Simulation summary

compound, space group, functional, remark, result
GdRu₆As₄, "P-6m2, #187", DFT (r2SCAN), -, total spin moment 7.02 μB per formula unit
WCo₃Ni₄, "I4/mmm, #139", OFR2, -, M_tot per f.u. 4.84 Bohr magnetons
LiTlO₂, "I4₁/amd, #141", hybrid DFT (HSE06), -, net moment 0.00 μB/formula unit
Zr₂Co₃NiSi₄, "C222, #21", WC, doubtful: the smearing may have much effect on the result, total moment μ_tot 0.00 μB per formula unit
SrCuO₆I, "P312, #149", AM05, -, total magnetic moment per formula unit 0.00 μB
Zr₃Ti₂Ir₃, "P6₃/mcm, #193", DFT-PBEsol, -, magnetic moment per formula unit 0.00 μB
HfZrMo₂O₈, "C222, #21", DFT-PBE, another spin order may be lower, magnetic moment per formula unit 3.62 μB
RbPb₄Bi₃, "R-3m, #166", DFT (r2SCAN), -, net moment per formula unit 0.00 μB
BiSbS₃, "Pnma, #62", HSE06+D3, -, magnetic moment 0.00 μB/formula unit
Ba₈Mn₁₃Pd₃O₄₀, "P-1, #2", r2SCAN+U, the magnetic order is undecided, magnetic moment 3.00 μB/formula unit
Li₂PtO₂, "Immm, #71", DFT (r2SCAN), -, total spin moment per formula unit 0.00 μB
EuThF₆, "Cmme, #67", DFT (r2SCAN), -, total magnetic moment per formula unit 7.00 μB
Gd₂B₅, "P2₁/c, #14", DFT (r2SCAN), -, total moment μ_tot 0.00 μB per formula unit
Zn4Zr3TiN8, P3m1, DFT-PBEsol, -, total spin moment 0.00 μB/formula unit
LaOSe, P21/c, r2SCAN+rVV10, -, magnetic moment 0.00 μB/formula unit
PbHg₂O₄, "C2/m, #12", DFT (r2SCAN), -, total spin moment per formula unit 0.00 μB
Mn₆Fe₇, "R-3m, #166", DFT (r2SCAN), -, M_tot per f.u. 0.00 Bohr magnetons
HgGa₂S₄, "I-4, #82", HSEsol, -, net moment per formula unit 0.00 μB
Na₂InMnF₈, "Cmcm, #63", DFT (r2SCAN), another spin order may be lower, total magnetic moment 4.01 μB/formula unit
MnPdGa₂, "P4/mmm, #123", MS-B86bl, not the ground state, total magnetic moment 2.28 μB per formula unit
CrHfCN, "Imma, #74", DFT-PBEsol, doubtful: it relaxed to a cell whose proportions differ from the given one's by over 8%; another spin order may be lower, magnetic moment 1.95 μB/formula unit
FeCo₃Ni₃, "I4mm, #107", hybrid DFT (HSE06), -, net moment per formula unit 11.19 μB
SmCrO3, Pnma, BLYP, in its own antiferromagnetic order; 4f moments left out, magnetic moment 0.00 μB/formula unit
Ni₃Zn, "Pm-3m, #221", OFR2, -, total spin moment 1.31 μB/formula unit